Computed values

Mn4P6N12S (space group I-43m)
functional: r2SCAN
constant-volume heat capacity at 50 K: 37 J/(mol K)
constant-volume heat capacity at 100 K: 120 J/(mol K)
constant-volume heat capacity at 200 K: 253 J/(mol K)
constant-volume heat capacity at 298 K: 347 J/(mol K)
constant-volume heat capacity at 600 K: 485 J/(mol K)
constant-volume heat capacity at 1000 K: 538 J/(mol K)

CsCN5 (space group P21/c, monoclinic)
functional: r2SCAN
constant-volume heat capacity at 50 K: 39.2 J/(mol K)
constant-volume heat capacity at 100 K: 59.5 J/(mol K)
constant-volume heat capacity at 200 K: 78.4 J/(mol K)
constant-volume heat capacity at 298 K: 95.2 J/(mol K)
constant-volume heat capacity at 600 K: 135.8 J/(mol K)
constant-volume heat capacity at 1000 K: 157.5 J/(mol K)

SnMgF4 (space group P-1, triclinic)
functional: r2SCAN
constant-volume heat capacity at 50 K: 27.6 J/(mol K)
constant-volume heat capacity at 100 K: 66.0 J/(mol K)
constant-volume heat capacity at 200 K: 111.0 J/(mol K)
constant-volume heat capacity at 298 K: 129.0 J/(mol K)
constant-volume heat capacity at 600 K: 144.0 J/(mol K)
constant-volume heat capacity at 1000 K: 147.6 J/(mol K)

Ga2SiSe (space group I-42d, tetragonal)
functional: r2SCAN
constant-volume heat capacity at 50 K: 28.0 J/(mol K)
constant-volume heat capacity at 100 K: 57.2 J/(mol K)
constant-volume heat capacity at 200 K: 82.0 J/(mol K)
constant-volume heat capacity at 298 K: 90.8 J/(mol K)
constant-volume heat capacity at 600 K: 97.2 J/(mol K)
constant-volume heat capacity at 1000 K: 98.8 J/(mol K)

Ru4Cu3NaO12 (space group Im-3, cubic)
functional: r2SCAN
constant-volume heat capacity at 50 K: 38 J/(mol K)
constant-volume heat capacity at 100 K: 144 J/(mol K)
constant-volume heat capacity at 200 K: 298 J/(mol K)
constant-volume heat capacity at 298 K: 382 J/(mol K)
constant-volume heat capacity at 600 K: 464 J/(mol K)
constant-volume heat capacity at 1000 K: 486 J/(mol K)

ordered Sn0.125Ge0.875Te (space group R3m, rhombohedral)
functional: r2SCAN+rVV10
constant-volume heat capacity at 50 K: 26.4 J/(mol K)
constant-volume heat capacity at 100 K: 41.2 J/(mol K)
constant-volume heat capacity at 200 K: 47.4 J/(mol K)
constant-volume heat capacity at 298 K: 48.8 J/(mol K)
constant-volume heat capacity at 600 K: 49.6 J/(mol K)
constant-volume heat capacity at 1000 K: 49.8 J/(mol K)

CoMgTeO6 (space group P-31c, trigonal)
functional: r2SCAN+U
constant-volume heat capacity at 50 K: 13.5 J/(mol K)
constant-volume heat capacity at 100 K: 48.6 J/(mol K)
constant-volume heat capacity at 200 K: 116.1 J/(mol K)
constant-volume heat capacity at 298 K: 158.4 J/(mol K)
constant-volume heat capacity at 600 K: 203.4 J/(mol K)
constant-volume heat capacity at 1000 K: 216.9 J/(mol K)

PrKTe4 (space group P4/nbm, tetragonal)
functional: r2SCAN+rVV10
constant-volume heat capacity at 50 K: 82.8 J/(mol K)
constant-volume heat capacity at 100 K: 125.4 J/(mol K)
constant-volume heat capacity at 200 K: 142.8 J/(mol K)
constant-volume heat capacity at 298 K: 146.4 J/(mol K)
constant-volume heat capacity at 600 K: 148.8 J/(mol K)
constant-volume heat capacity at 1000 K: 149.4 J/(mol K)